| compound | symmetry | case | method | remark | result |
|---|---|---|---|---|---|
| Tl3MnSc3S8 | R-3m, no. 166 | - | r2SCAN | - | field gradient Vzz (Tl) -12.6 ×10²¹ V/m²; field gradient's asymmetry (Tl) 0.34; field gradient Vzz (Mn) -0.67 ×10²¹ V/m²; field gradient's asymmetry (Mn) 0.01; quadrupole coupling size (Mn) 5.37 MHz; highest NQR line (Mn) 1.61 MHz |
| SiC2N4(111) [Pn-3m]/SrMg2N2(0001) [P-3m1] | - | - | r2SCAN+rVV10 | - | shortest distance across 1.65 Å |
| Cs3AcBi2Se6 | C2/m, no. 12 | - | r2SCAN+rVV10 | - | energy above hull 3 meV/atom; cohesive energy 3.60 eV/atom; density 5.99 g/cm³; formation energy with spin-orbit coupling -1.262 eV/atom |
| Ag2MnSe3S | P63/mmc | - | r2SCAN+rVV10 | - | largest atomic moment 3.64 μB; magnetisation 0.00 T; size of the spin polarisation at Fermi level 0.00 %; lead of parallel spins over the best other order -86 meV per magnetic atom |
| amorphous Al28.57Mg14.29O57.14 | - | C_i | HSE06 | this method failed its lab check; a learned potential made the glass | standard deviation over sites of the transition level above valence band (+2/0) 0.32 eV; standard deviation over sites of the transition level above valence band (+1/-1) 0.28 eV; standard deviation over sites of the transition level above valence band (-1/-3) 0.37 eV; standard deviation over sites of the transition level above valence band (+2/-1) 0.23 eV |
| C14H10Cl4Fe2N8 | P21/c, no. 14 | - | HSE06 | - | theoretical layer band gap 2.75 eV |
| Y2AlSiC | P21/m | - | r2SCAN | - | energy of formation -0.61 eV per atom |
| BaMnZn2GeAs | Cmcm, no. 63 | - | r2SCAN | - | density 6.03 g/cm³; energy above competing phases 52 meV/atom; cohesive energy 3.05 eV/atom; states at Fermi level 0.17 per eV per atom |